Computed values

- CaB5O8(OH)·H2O in P21/c, Be_B, site 4e at 0.09 0.15 0.55: r²SCAN+rVV10 with HSE06 band edges (remark: further charges may be stable) zero-phonon line (ZPL) for electron capture at q = 0 6.02 eV, dFC (electron capture, initial charge state 0) 1.88 eV, avg. phonon energy (e⁻ capture at q = 0) 105 meV, classical barrier for nonradiative electron capture in the 0 charge state 2.28 eV, photoluminescence peak energy for radiative recombination of a conduction-band electron with the defect in charge state 0 4.14 eV, free-to-bound emission linewidth at 300 K (electron capture in charge state 0) 1.07 eV
- Cs3Pr2PmS6 in C2/m, Mn on Pm's site: r²SCAN+rVV10 with HSE06 band edges zero-phonon line (ZPL) for electron capture at q = 0 1.64 eV
- CaCu2S2 in P-3m1, Cu_i: r²SCAN with HSE06 band edges ZPL energy for hole capture by the 0 charge state 2.26 eV, relaxation energy for hole capture in charge state 0 0.36 eV, PL peak position for radiative hole capture by the 0 charge state 1.90 eV, 300 K emission peak width (FWHM) for capture of a VBM hole by the 0 charge state 0.34 eV
- BaGa2Si2O8 in C2/c, K_Ba: r²SCAN with HSE06 band edges (remark: further charges may be stable) zero-phonon line (ZPL) for electron capture at q = 0 4.41 eV, dFC (electron capture, initial charge state 0) 1.64 eV, avg. phonon energy (e⁻ capture at q = 0) 67 meV, lower bound on the Huang–Rhys factor S for electron capture in charge state 0 24.3, classical barrier for nonradiative electron capture in the 0 charge state 1.17 eV, photoluminescence peak energy for radiative recombination of a conduction-band electron with the defect in charge state 0 2.77 eV
- BaGa2Se4 in Cccm, v_Ba: r²SCAN+rVV10 with HSE06 band edges (remark: further charges may be stable) zero-phonon line (ZPL) for electron capture at q = -1 1.92 eV, dFC (electron capture, initial charge state -1) 0.33 eV, avg. phonon energy (e⁻ capture at q = -1) 22 meV, lower bound on the Huang–Rhys factor S for electron capture in charge state -1 14.7, classical barrier for nonradiative electron capture in the -1 charge state 1.95 eV, photoluminescence peak energy for radiative recombination of a conduction-band electron with the defect in charge state -1 1.59 eV
- BaHf2O5 in C2/m, v_Ba, site 2a at 0 0 0: r²SCAN with HSE06 band edges zero-phonon line (ZPL) for electron capture at q = -1 3.89 eV, dFC (electron capture, initial charge state -1) 1.19 eV, avg. phonon energy (e⁻ capture at q = -1) 49 meV, lower bound on the Huang–Rhys factor S for electron capture in charge state -1 24.3, classical barrier for nonradiative electron capture in the -1 charge state 1.52 eV, photoluminescence peak energy for radiative recombination of a conduction-band electron with the defect in charge state -1 2.70 eV
- w-BN in P63mc, interstitial N: r²SCAN with HSE06 band edges zero-phonon line (ZPL) for electron capture at q = 0 3.53 eV, dFC (electron capture, initial charge state 0) 0.66 eV, avg. phonon energy (e⁻ capture at q = 0) 148 meV, lower bound on the Huang–Rhys factor S for electron capture in charge state 0 4.5, classical barrier for nonradiative electron capture in the 0 charge state 3.11 eV, photoluminescence peak energy for radiative recombination of a conduction-band electron with the defect in charge state 0 2.87 eV
- CdZnO2 in Pna21, interstitial O: r²SCAN with HSE06 band edges zero-phonon line (ZPL) for electron capture at q = +1 0.84 eV, avg. phonon energy (e⁻ capture at q = +1) 91 meV, classical barrier for nonradiative electron capture in the +1 charge state 0.00 eV
- K6Na3GaSb4 in P63/mmc, H_i: r²SCAN+rVV10 with HSE06 band edges zero-phonon line (ZPL) for electron capture at q = 0 0.98 eV, dFC (electron capture, initial charge state 0) 0.28 eV, avg. phonon energy (e⁻ capture at q = 0) 20 meV, lower bound on the Huang–Rhys factor S for electron capture in charge state 0 13.8, classical barrier for nonradiative electron capture in the 0 charge state 0.44 eV, photoluminescence peak energy for radiative recombination of a conduction-band electron with the defect in charge state 0 0.70 eV